Computed values

r2SCAN+rVV10 predicts that Cmc21 HfGeTe4(010) on P42/mnm SnO2(100) has a work of separation of 0.231 J/m², a shortest distance across of 2.92 Å and an interface dipole of -1.34 eV. r2SCAN gives the (100) orthorhombic NaFeS2 surface (space group Pna21) a surface energy of 0.54 J/m². r2SCAN+rVV10 gives trigonal HgWS2 (space group P-3m1) a shear modulus of 25 GPa and a Young's modulus of 65 GPa. HSE06 gives tetragonal SnCl2F (space group I4/mmm) (at 2 GPa) a calculated smallest direct gap of 2.981 eV. r2SCAN+rVV10 gives Fm-3m LiF(100) on Pnma LaYO3(100) a work of separation of 0.664 J/m², a shortest distance across of 1.86 Å and an interface dipole of -0.903 eV. r2SCAN predicts that Pd2Cu2Al3 (space group R-3m) has a resistivity times mean free path along worst axis of 12.4 ×10⁻¹⁶ Ω m². r2SCAN+rVV10 gives orthorhombic hafnium oxysulfide (HfOS) (space group Pnma) a volume of 16.0 Å³ per atom. r2SCAN gives lautite (CuAsS) (space group Pnma) a lowest optical phonon at the zone centre (negative if imaginary) of 44.62 cm⁻¹, a mean lattice thermal conductivity at 300 K of 8.705 W/(m K) and a mean lattice thermal conductivity at 300 K with a single isotope of each element of 8.746 W/(m K). r2SCAN + spin-orbit coupling predicts that holes in triclinic Na2SiO2(OH)2·4H2O (space group P-1) (remark: The holes are so heavy that they may hop rather than move in bands, which the calculation assumes) has a Seebeck coefficient at 600 K (doping 1e+18 per cm³) of 822 μV/K, a Seebeck coefficient at 600 K (doping 1e+19 per cm³) of 624 μV/K, a Seebeck coefficient at 600 K (doping 1e+20 per cm³) of 425 μV/K and a Seebeck coefficient at 600 K (doping 1e+21 per cm³) of 225 μV/K. r2SCAN+rVV10 predicts that F-43m ZnS(100) on Cmc21 Bi2SiO5(100) has a shortest distance across of 1.98 Å and an interface dipole of 1.52 eV. r2SCAN predicts that orthorhombic Sc8Fe2Ag (space group Imm2) (remark: metallic, and in good metals electrons carry most of the heat) has a bulk over shear modulus of 2.34, a longitudinal sound speed of 4.96 km/s, a transverse sound speed of 2.59 km/s, a mean sound speed of 2.89 km/s, a Debye temperature of 313 K and a minimum lattice thermal conductivity of 0.74 W/(m K). HSE06 + spin-orbit coupling gives holes in tetragonal ordered CaSe0.25S0.75 (space group P4/mmm) a Seebeck coefficient at 600 K (doping 1e+18 per cm³) of 580 μV/K, a Seebeck coefficient at 600 K (doping 1e+19 per cm³) of 383 μV/K, a Seebeck coefficient at 600 K (doping 1e+20 per cm³) of 201 μV/K and a Seebeck coefficient at 600 K (doping 1e+21 per cm³) of 74 μV/K. PBEsol predicts that monoclinic CaGe4O9 (space group C2) (-0.5% (010) biaxial strain) (remark: doubtful) has a hole mass (harmonic mean over directions) of 4.962 m_e. r2SCAN+rVV10 with HSE06 band edges predicts that Al at an interstitial site in α-germanium telluride (space group R3m) (remark: further charges may be stable) has a zero phonon line (electron capture at charge +3) of 0.36 eV, a relaxation energy (electron capture at charge +3) of 0.22 eV, a mean phonon energy (electron capture at charge +3) of 8 meV, a lower bound on the Huang Rhys factor (electron capture at charge +3) of 25.5 and a classical barrier to nonradiative capture (electron capture at charge +3) of 0.03 eV. HSE06 predicts that interstitial Ta in MgTa2O6 (space group Pbcn) (remark: further charges may be stable) has a transition level above valence band (+2/+1) of 4.57 eV, a transition level below conduction band (+2/+1) of 1.19 eV, a transition level above valence band (+1/-1) of 4.83 eV, a transition level below conduction band (+1/-1) of 0.92 eV, a transition level above valence band (-1/-2) of 5.22 eV and a transition level below conduction band (-1/-2) of 0.54 eV. r2SCAN+rVV10 with HSE06 band edges gives Si-site Ni in monoclinic ordered SiSe0.5S1.5 (space group Cm) (Δμ at the growth limit of lowest defect ΔH_f) a formation energy with Fermi level in mid gap of 2.19 eV. r2SCAN gives ScTi4Se8 (space group C2) a log moment slope with log volume of 1.50 and a hydrostatic bulk modulus of 52.2 GPa. r2SCAN gives the (001) surface of Li4Nd3Ge4 (space group Immm) (ending in 2 Li over Ge and, on the other side, ending in Nd over NdGe2) a mean surface energy of 1.20 J/m² and a mean tensile surface stress averaged over directions of 0.4 N/m. HSE06 predicts that orthorhombic Cd2LaPt (space group Cmcm) has a lowest optical phonon at the zone centre (negative if imaginary) of 61.13 cm⁻¹. r2SCAN gives Zr4Ir7Sn6 (space group Im-3m) a volume of 18.5 Å³ per atom. r2SCAN predicts that tetragonal La2NiRuB2N2 (space group P-4m2) has a field gradient Vzz (B) of -1.23 ×10²¹ V/m², a field gradient's asymmetry (B) of 0.54, a quadrupole coupling size (B) of 1.20 MHz, a highest NQR line (B) of 0.631 MHz, a field gradient Vzz (N) of 0.43 ×10²¹ V/m² and a field gradient's asymmetry (N) of 0.63. r2SCAN gives monoclinic Hf2ZrNiPd3As4 (space group Pm) a states at the Fermi level of 0.099 per eV per atom. r2SCAN gives LiPaNpO6 (space group P-31c) a mean electron mass of 26.00 electron masses. r2SCAN gives orthorhombic TbAsSe (space group Pnma) (at T = 300 K) a cubic forces at classical thermal displacements percent of harmonic of 17, a four phonon percent of heat carrying phonons scattering of 8 and a tunnelling percent of conductivity of 2.